First-principles data

At the DFT-r2SCAN level, Ba2AgAl3Sn4 [P-4m2] shows a resistivity × MFP, worst axis of 116 ×10⁻¹⁶ Ω m².